the RPA on the rivals' mixture (on r2SCAN's orbitals) gives rhombohedral Na₄F (space group R-3m) an E_RPA(compound) − E_RPA(competing phases) of 80 meV atom⁻¹.